First-principles data

1. Ga3BP4 (space group P-43m): PBEsol conventional cell volume 141.3 Å³, number of atoms in the cell 8, volume per atom 17.67 Å³
2. YNa2CsCl6 (space group R3): r2SCAN+rVV10 volume of the conventional unit cell (hexagonal axes, 30 atoms) 858.3 Å³
3. TiPbOF4 (space group C2): r2SCAN+rVV10 unit cell volume (Z = 2) 181.9 Å³
4. Sc6AsS4 (space group Cmcm): r2SCAN cell volume (Z = 4) 817.1 Å³
5. Mg2SnSiN4 (space group I-4): PET-OMat-S (machine-learned potential) volume of the unit cell 200.3 Å³, number of formula units Z 2
6. Ga4Cr3 (space group C2/m): r2SCAN unit cell volume (42 atoms) 651.0 Å³
7. rocksalt LuSe: r2SCAN unit-cell volume (8 atoms) 177.7 Å³, volume per atom 22.21 Å³
8. MgLi2GeO4 (space group P2/m): r2SCAN+rVV10 unit cell volume (8 atoms) 69.12 Å³
9. Pt6Hf2B (space group Fm-3m): PBEsol unit cell volume (Z = 4) 548.2 Å³
10. MgY2ScN (space group P4/mmm): PBEsol unit cell volume (Z = 1) 104.6 Å³
11. Ag3Co3Fe2 (space group P4mm): EAM (force field) conventional cell volume (Z = 1) 109.7 Å³
12. Au2O3 (space group Fdd2): PBEsol cell volume V 524.6 Å³, number of atoms in the cell 40, volume per atom 13.11 Å³